Calculated properties

At the DFT-r2SCAN level, NaTiO5P in P2_1/c shows an elastic constant C46 of 13.0 GPa.
At the DFT-r2SCAN level, Sc3Rh4Ga intermetallic in R-3m shows an elastic constant C11 of 253 GPa, an elastic constant C12 of 116 GPa, an elastic constant C13 of 121 GPa, an elastic constant C33 of 249 GPa, an elastic constant C44 of 75.1 GPa and an elastic constant C14 of 7.2 GPa.
According to DFT-r2SCAN, SrMgIn2 intermetallic in Pnma has an elastic constant C44 of 30.7 GPa, an elastic constant C55 of 22.5 GPa and an elastic constant C66 of 34.1 GPa.
According to DFT-r2SCAN, SrPt(PO4)2 in C2/m has an elastic constant C11 of 114 GPa, an elastic constant C12 of 41.9 GPa, an elastic constant C13 of 32.9 GPa, an elastic constant C22 of 226 GPa, an elastic constant C23 of 88.9 GPa and an elastic constant C33 of 137 GPa.
At the DFT-r2SCAN level, the barium terbium oxide BaTb2O4 in Pnma shows an elastic constant C44 of 62.2 GPa, an elastic constant C55 of 59.8 GPa and an elastic constant C66 of 56.0 GPa.
At the DFT-r2SCAN level, the scandium hafnium palladium silicide ScHfPd4Si2 in Amm2 shows an elastic constant C11 of 312 GPa, an elastic constant C12 of 142 GPa, an elastic constant C13 of 82.3 GPa, an elastic constant C22 of 215 GPa, an elastic constant C23 of 149 GPa and an elastic constant C33 of 256 GPa.
According to DFT-r2SCAN, ZrPdZn in Cmcm has an elastic constant C11 of 197 GPa, an elastic constant C12 of 125 GPa, an elastic constant C13 of 98.3 GPa, an elastic constant C22 of 174 GPa, an elastic constant C23 of 127 GPa and an elastic constant C33 of 210 GPa.
At the r²SCAN+rVV10 level, the palladium tin sulfide PdSnS4 in P2/m shows an elastic constant C46 of -5.3 GPa.